First-principles data

gray As in R3̄m, conduction-band electrons by HSE06 + spin-orbit coupling -> Seebeck coefficient at 600 K and a carrier concentration of 1e+18 cm⁻³ 15 μV K⁻¹, Seebeck coefficient at 600 K and a carrier concentration of 1e+19 cm⁻³ 15 μV K⁻¹, Seebeck coefficient at 600 K and a carrier concentration of 1e+20 cm⁻³ 14 μV K⁻¹, Seebeck coefficient at 600 K and a carrier concentration of 1e+21 cm⁻³ -45 μV K⁻¹
monoclinic Ga₂Se₅ in C2/m, hole-type charge carriers by r2SCAN + spin-orbit coupling -> Seebeck coefficient at 600 K and a carrier concentration of 1e+18 cm⁻³ 651 μV K⁻¹, Seebeck coefficient at 600 K and a carrier concentration of 1e+19 cm⁻³ 454 μV K⁻¹, Seebeck coefficient at 600 K and a carrier concentration of 1e+20 cm⁻³ 264 μV K⁻¹, Seebeck coefficient at 600 K and a carrier concentration of 1e+21 cm⁻³ 100 μV K⁻¹
LaAuGe in P63mc, holes by r2SCAN + spin-orbit coupling (remark: The undoped crystal's own electrons and holes change the coefficient by 10 μV/K or more up to 10²⁰ per cm³ at 300 K, up to 10²⁰ at 600 K and up to 10²¹ at 900 K, and the second set's often at heavier doping and lower temperature too. Those values, of which some even have their sign reversed, hang on the overlap, and on giving electrons and holes the same relaxation time. r2SCAN can close a real gap) -> Seebeck coefficient at 600 K and a carrier concentration of 1e+21 cm⁻³ 20 μV K⁻¹
rhombohedral LiYSe₂ in R3̄m, hole-type charge carriers by r2SCAN + spin-orbit coupling -> Seebeck coefficient at 600 K and a carrier concentration of 1e+18 cm⁻³ 616 μV K⁻¹, Seebeck coefficient at 600 K and a carrier concentration of 1e+19 cm⁻³ 418 μV K⁻¹, Seebeck coefficient at 600 K and a carrier concentration of 1e+20 cm⁻³ 229 μV K⁻¹, Seebeck coefficient at 600 K and a carrier concentration of 1e+21 cm⁻³ 83 μV K⁻¹
Cs4Sb2O5 in Cm, holes by HSE06 + spin-orbit coupling -> Seebeck coefficient at 600 K and a carrier concentration of 1e+18 cm⁻³ 717 μV K⁻¹, Seebeck coefficient at 600 K and a carrier concentration of 1e+19 cm⁻³ 519 μV K⁻¹, Seebeck coefficient at 600 K and a carrier concentration of 1e+20 cm⁻³ 322 μV K⁻¹, Seebeck coefficient at 600 K and a carrier concentration of 1e+21 cm⁻³ 128 μV K⁻¹
cubic K₂Sn₂O₃, conduction-band electrons by r2SCAN + spin-orbit coupling -> Seebeck coefficient at 600 K and a carrier concentration of 1e+18 cm⁻³ -617 μV K⁻¹, Seebeck coefficient at 600 K and a carrier concentration of 1e+19 cm⁻³ -420 μV K⁻¹, Seebeck coefficient at 600 K and a carrier concentration of 1e+20 cm⁻³ -235 μV K⁻¹, Seebeck coefficient at 600 K and a carrier concentration of 1e+21 cm⁻³ -112 μV K⁻¹
trigonal La₂TeS₂ in P3̄m1, conduction-band electrons by r2SCAN + spin-orbit coupling -> Seebeck coefficient at 600 K and a carrier concentration of 1e+18 cm⁻³ -597 μV K⁻¹, Seebeck coefficient at 600 K and a carrier concentration of 1e+19 cm⁻³ -400 μV K⁻¹, Seebeck coefficient at 600 K and a carrier concentration of 1e+20 cm⁻³ -212 μV K⁻¹, Seebeck coefficient at 600 K and a carrier concentration of 1e+21 cm⁻³ -80 μV K⁻¹
tetragonal NdCuOTe in P4/nmm, hole-type charge carriers by HSE06 hybrid DFT -> Seebeck coefficient at 600 K and a carrier concentration of 1e+18 cm⁻³ 664 μV K⁻¹, Seebeck coefficient at 600 K and a carrier concentration of 1e+19 cm⁻³ 466 μV K⁻¹, Seebeck coefficient at 600 K and a carrier concentration of 1e+20 cm⁻³ 270 μV K⁻¹, Seebeck coefficient at 600 K and a carrier concentration of 1e+21 cm⁻³ 93 μV K⁻¹
fluorite ZrO₂, hole-type charge carriers by HSE06 + spin-orbit coupling -> Seebeck coefficient at 600 K and a carrier concentration of 1e+18 cm⁻³ 717 μV K⁻¹, Seebeck coefficient at 600 K and a carrier concentration of 1e+19 cm⁻³ 519 μV K⁻¹, Seebeck coefficient at 600 K and a carrier concentration of 1e+20 cm⁻³ 323 μV K⁻¹, Seebeck coefficient at 600 K and a carrier concentration of 1e+21 cm⁻³ 146 μV K⁻¹
monoclinic SrCa₃Ti₄O₁₂ in Pm, conduction-band electrons by r2SCAN + spin-orbit coupling -> Seebeck coefficient at 600 K and a carrier concentration of 1e+18 cm⁻³ -719 μV K⁻¹, Seebeck coefficient at 600 K and a carrier concentration of 1e+19 cm⁻³ -521 μV K⁻¹, Seebeck coefficient at 600 K and a carrier concentration of 1e+20 cm⁻³ -326 μV K⁻¹, Seebeck coefficient at 600 K and a carrier concentration of 1e+21 cm⁻³ -149 μV K⁻¹
ilmenite-type MgSnO₃, conduction-band electrons by HSE06 + spin-orbit coupling -> Seebeck coefficient at 600 K and a carrier concentration of 1e+18 cm⁻³ -436 μV K⁻¹, Seebeck coefficient at 600 K and a carrier concentration of 1e+19 cm⁻³ -243 μV K⁻¹, Seebeck coefficient at 600 K and a carrier concentration of 1e+20 cm⁻³ -88 μV K⁻¹
monoclinic AuGa₅Te₈ in C2, conduction-band electrons by HSE06 + spin-orbit coupling -> Seebeck coefficient at 600 K and a carrier concentration of 1e+18 cm⁻³ -394 μV K⁻¹, Seebeck coefficient at 600 K and a carrier concentration of 1e+19 cm⁻³ -232 μV K⁻¹, Seebeck coefficient at 600 K and a carrier concentration of 1e+20 cm⁻³ -101 μV K⁻¹
trigonal K₂GeF₆ in P3̄m1, conduction-band electrons by HSE06 + spin-orbit coupling -> Seebeck coefficient at 600 K and a carrier concentration of 1e+18 cm⁻³ -522 μV K⁻¹, Seebeck coefficient at 600 K and a carrier concentration of 1e+19 cm⁻³ -326 μV K⁻¹, Seebeck coefficient at 600 K and a carrier concentration of 1e+20 cm⁻³ -146 μV K⁻¹
monoclinic AlNbO₄ in C2/m, conduction-band electrons by HSE06 + spin-orbit coupling -> Seebeck coefficient at 600 K and a carrier concentration of 1e+18 cm⁻³ -700 μV K⁻¹, Seebeck coefficient at 600 K and a carrier concentration of 1e+19 cm⁻³ -502 μV K⁻¹, Seebeck coefficient at 600 K and a carrier concentration of 1e+20 cm⁻³ -308 μV K⁻¹, Seebeck coefficient at 600 K and a carrier concentration of 1e+21 cm⁻³ -134 μV K⁻¹
rhombohedral Bi₃InTe₆ in R3m, hole-type charge carriers by r2SCAN + spin-orbit coupling (remark: The undoped crystal's own electrons and holes change the coefficient by 10 μV/K or more up to 10¹⁹ per cm³ at 300 K, up to 10²⁰ at 600 K and up to 10²⁰ at 900 K, and the second set's often at heavier doping and lower temperature too. Those values, of which some even have their sign reversed, hang on the gap, and on giving electrons and holes the same relaxation time. r2SCAN usually makes a gap too narrow. HSE06 gives these bands a gap of 0.03 eV) -> Seebeck coefficient at 600 K and a carrier concentration of 1e+18 cm⁻³ -60 μV K⁻¹, Seebeck coefficient at 600 K and a carrier concentration of 1e+20 cm⁻³ 129 μV K⁻¹
rhombohedral Sb₂Te₂S in R3̄m, hole-type charge carriers by HSE06 + spin-orbit coupling -> Seebeck coefficient at 600 K and a carrier concentration of 1e+18 cm⁻³ 184 μV K⁻¹, Seebeck coefficient at 600 K and a carrier concentration of 1e+19 cm⁻³ 205 μV K⁻¹, Seebeck coefficient at 600 K and a carrier concentration of 1e+20 cm⁻³ 166 μV K⁻¹
tetragonal AgGa₂AsSe₂ in I4̄m2, hole-type charge carriers by r2SCAN + spin-orbit coupling (remark: The undoped crystal's own electrons and holes change the coefficient by 10 μV/K or more up to 10¹⁹ per cm³ at 600 K and up to 10¹⁹ at 900 K, and the second set's often at heavier doping and lower temperature too. Those values, of which some even have their sign reversed, hang on the gap, and on giving electrons and holes the same relaxation time. r2SCAN usually makes a gap too narrow. HSE06 gives these bands a gap of 0.84 eV) -> Seebeck coefficient at 600 K and a carrier concentration of 1e+18 cm⁻³ 84 μV K⁻¹, Seebeck coefficient at 600 K and a carrier concentration of 1e+19 cm⁻³ 421 μV K⁻¹, Seebeck coefficient at 600 K and a carrier concentration of 1e+20 cm⁻³ 252 μV K⁻¹, Seebeck coefficient at 600 K and a carrier concentration of 1e+21 cm⁻³ 115 μV K⁻¹
trigonal CsCu₃O₂ in P3̄m1, conduction-band electrons by HSE06 + spin-orbit coupling -> Seebeck coefficient at 600 K and a carrier concentration of 1e+18 cm⁻³ -654 μV K⁻¹, Seebeck coefficient at 600 K and a carrier concentration of 1e+19 cm⁻³ -456 μV K⁻¹, Seebeck coefficient at 600 K and a carrier concentration of 1e+20 cm⁻³ -266 μV K⁻¹, Seebeck coefficient at 600 K and a carrier concentration of 1e+21 cm⁻³ -111 μV K⁻¹
triclinic Sr₃Si₂B₆O₁₆ in P1̄, hole-type charge carriers by HSE06 + spin-orbit coupling (remark: The holes are so heavy that they may hop rather than move in bands, which the calculation assumes) -> Seebeck coefficient at 600 K and a carrier concentration of 1e+18 cm⁻³ 807 μV K⁻¹, Seebeck coefficient at 600 K and a carrier concentration of 1e+19 cm⁻³ 609 μV K⁻¹, Seebeck coefficient at 600 K and a carrier concentration of 1e+20 cm⁻³ 410 μV K⁻¹, Seebeck coefficient at 600 K and a carrier concentration of 1e+21 cm⁻³ 211 μV K⁻¹
monoclinic SrMo₂O₄(AsO₄)₂ in P2₁/c, hole-type charge carriers by r2SCAN + spin-orbit coupling (remark: The holes are so heavy that they may hop rather than move in bands, which the calculation assumes) -> Seebeck coefficient at 600 K and a carrier concentration of 1e+18 cm⁻³ 801 μV K⁻¹, Seebeck coefficient at 600 K and a carrier concentration of 1e+19 cm⁻³ 603 μV K⁻¹, Seebeck coefficient at 600 K and a carrier concentration of 1e+20 cm⁻³ 404 μV K⁻¹, Seebeck coefficient at 600 K and a carrier concentration of 1e+21 cm⁻³ 203 μV K⁻¹
orthorhombic Na₃TlO₂ in Pnma, hole-type charge carriers by HSE06 + spin-orbit coupling -> Seebeck coefficient at 600 K and a carrier concentration of 1e+18 cm⁻³ 758 μV K⁻¹, Seebeck coefficient at 600 K and a carrier concentration of 1e+19 cm⁻³ 559 μV K⁻¹, Seebeck coefficient at 600 K and a carrier concentration of 1e+20 cm⁻³ 361 μV K⁻¹, Seebeck coefficient at 600 K and a carrier concentration of 1e+21 cm⁻³ 164 μV K⁻¹
orthorhombic Rb₂S₃ in Cmc2₁, conduction-band electrons by r2SCAN + spin-orbit coupling -> Seebeck coefficient at 600 K and a carrier concentration of 1e+18 cm⁻³ -578 μV K⁻¹, Seebeck coefficient at 600 K and a carrier concentration of 1e+19 cm⁻³ -381 μV K⁻¹, Seebeck coefficient at 600 K and a carrier concentration of 1e+20 cm⁻³ -194 μV K⁻¹, Seebeck coefficient at 600 K and a carrier concentration of 1e+21 cm⁻³ -56 μV K⁻¹
Na5MoO4N in Cmcm, electrons by r2SCAN + spin-orbit coupling -> Seebeck coefficient at 600 K and a carrier concentration of 1e+18 cm⁻³ -737 μV K⁻¹, Seebeck coefficient at 600 K and a carrier concentration of 1e+19 cm⁻³ -538 μV K⁻¹, Seebeck coefficient at 600 K and a carrier concentration of 1e+20 cm⁻³ -340 μV K⁻¹, Seebeck coefficient at 600 K and a carrier concentration of 1e+21 cm⁻³ -146 μV K⁻¹
trigonal Ba₃Bi₂TeO₉ in P3̄c1, conduction-band electrons by HSE06 + spin-orbit coupling -> Seebeck coefficient at 600 K and a carrier concentration of 1e+18 cm⁻³ -503 μV K⁻¹, Seebeck coefficient at 600 K and a carrier concentration of 1e+19 cm⁻³ -307 μV K⁻¹, Seebeck coefficient at 600 K and a carrier concentration of 1e+20 cm⁻³ -130 μV K⁻¹, Seebeck coefficient at 600 K and a carrier concentration of 1e+21 cm⁻³ -42 μV K⁻¹